DFT results

formula & symmetry & method & remark & result \\
\hline
TiCr3O6 & R3 & DFT (PBEsol) & - & cell volume V (hexagonal axes) 285.6 Å³; number of atoms in the cell 30; volume per atom 9.521 Å³ \\
La3B2N3 & P2/m & r2SCAN meta-GGA & - & cell volume V 126.4 Å³; number of atoms in the cell 8 \\
BiAs & R-3m & r2SCAN+rVV10 & - & cell volume V (hexagonal axes, Z = 6) 344.9 Å³; volume per atom 28.74 Å³ \\
TlNp2S6 & Immm & r2SCAN meta-GGA & - & cell volume V (18 atoms) 453.8 Å³ \\
NaGeI3 & P1 & r2SCAN+rVV10 & - & cell volume V (Z = 1) 180.2 Å³ \\
Hf2TiO6 & P-3m1 & PET-OMat-S (machine-learned potential) & - & cell volume V 93.70 Å³; number of atoms in the cell 9 \\
zinc-blende indium monoantimonide & - & r2SCAN+rVV10 & - & cell volume V (Z = 4) 278.2 Å³ \\
Mo2V3Co & R-3m & PET-OMat-S (machine-learned potential) & - & cell volume V (hexagonal axes, 18 atoms) 247.5 Å³ \\
TaW3Ir2 & Cmmm & DFT-LDA & - & cell volume V (Z = 2) 183.0 Å³ \\
BaLu2O4 & Fd-3m & r2SCAN meta-GGA & - & cell volume V (56 atoms) 937.6 Å³ \\
Ag2ZnBr2Cl2 & Pmn2_1 & r2SCAN+rVV10 & - & cell volume V (Z = 2) 363.3 Å³; volume per atom 25.95 Å³ \\
La4InSnPb4 & P4/m & SevenNet-0 (machine-learned potential) & - & cell volume V 321.4 Å³; number of atoms in the cell 10 \\
CuPt-ordered copper thiogallate & - & DFT (PBEsol) & - & cell volume V (hexagonal axes, Z = 3) 225.1 Å³ \\
Cs2InF5 & P4/mmm & vdW-DF2 & - & cell volume V (Z = 1) 198.7 Å³ \\
ZrTeI & R-3m & r2SCAN+rVV10 & - & cell volume V (hexagonal axes) 561.4 Å³; number of atoms in the cell 18; volume per atom 31.19 Å³ \\
CsBaUSe4 & Cmcm & r2SCAN+rVV10 & - & cell volume V (28 atoms) 991.2 Å³; volume per atom 35.40 Å³ \\
In2H2I3Br & Fmm2 & PET-OMat-S (machine-learned potential) & - & cell volume V 1085 Å³; number of atoms in the cell 32 \\
potassium ruthenate(VI) & Pnma & r2SCAN meta-GGA & - & cell volume V 501.8 Å³; number of formula units Z 4 \\
Zn2SSe & R3m & r2SCAN meta-GGA & - & cell volume V (hexagonal axes) 253.4 Å³; number of formula units Z 3 \\
RbTaN2 & R-3m & DFT (PBEsol) & - & cell volume V (hexagonal axes) 170.9 Å³; number of formula units Z 3; volume per atom 14.24 Å³ \\
Sr3LaMo3O12 & P-1 & r2SCAN+U & - & cell volume V (38 atoms) 494.0 Å³; volume per atom 13.00 Å³ \\
HfTaGe2Si2 & C2 & DFT (PBEsol) & - & cell volume V 188.6 Å³; number of formula units Z 2 \\
LiMoSe2 & R-3m & DFT (PBEsol) & doubtful: it relaxed to a cell whose proportions differ from the given one's by over 8% & cell volume V (hexagonal axes) 205.7 Å³; number of atoms in the cell 12 \\
LaY4Pd14 & P-1 & r2SCAN meta-GGA & - & cell volume V 345.0 Å³; number of atoms in the cell 19 \\